Simulation summary

* AlB2-type ScB2 [P6/mmm]: DFT (r2SCAN) resistivity times mean free path, ρλ (in the basal plane) 9.932 10⁻¹⁶ Ω m², resistivity times mean free path, ρλ (along c) 11.98 10⁻¹⁶ Ω m²